Compound & Symmetry & Functional & Result \\
\hline
Rh$_2$BeGe & Fm-3m, cubic & r2SCAN & unit cell volume (16 atoms) 195.4 Å³ \\
PbSn & P4/mmm & r2SCAN+D3(BJ) & unit cell volume (Z = 1) 60.45 Å³; volume per atom 30.22 Å³ \\
ScMg$_2$Zn & Pmma, orthorhombic & r2SCAN & unit cell volume 161.8 Å³; number of atoms in the cell 8 \\
Pb2SSe & R-3m & PBE & cell volume (hexagonal axes) 342.6 Å³; number of formula units Z 3 \\
CeYbCuTe$_3$ & Cmcm, orthorhombic & r2SCAN+rVV10 & unit-cell volume (24 atoms) 701.0 Å³ \\
Cu2AlInSn2O8 & C2/m & SevenNet-0 (machine-learned potential) & unit cell volume (28 atoms) 345.3 Å³; volume per atom 12.33 Å³ \\
WTiC$_2$ & P-4m2, tetragonal & PBEsol & cell volume V (Z = 1) 50.82 Å³ \\
RbVN$_2$ & Pbca, orthorhombic & r2SCAN+rVV10 & unit cell volume (Z = 16) 1071 Å³ \\
HfNbSi$_2$ & Pbam, orthorhombic & r2SCAN & unit-cell volume 812.6 Å³; number of atoms in the cell 48 \\
WAl$_3$ & I4/mmm, tetragonal & PET-OMat-S (machine-learned potential) & cell volume (8 atoms) 121.4 Å³ \\
AlScZr2 & Pmm2 & r2SCAN & unit cell volume 85.45 Å³; number of formula units Z 1; volume per atom 21.36 Å³ \\
Sn$_4$CGe$_3$ & Amm2, orthorhombic & HSE06 & cell volume V (16 atoms) 409.6 Å³ \\
cubic Ag$_2$O & Pn-3m, cubic & PBE & unit cell volume (Z = 2) 111.6 Å³ \\
Ca$_3$FeN$_3$ & Cmcm, orthorhombic & PBEsol & conventional cell volume 410.8 Å³; number of atoms in the cell 28 \\
Hf$_2$AsTe$_2$ & R-3m, rhombohedral & PBEsol & unit cell volume (hexagonal axes, 15 atoms) 372.3 Å³; volume per atom 24.82 Å³ \\
At$_2$Cl & C2, monoclinic & rVV10 & unit cell volume 476.9 Å³; number of formula units Z 4; volume per atom 39.74 Å³ \\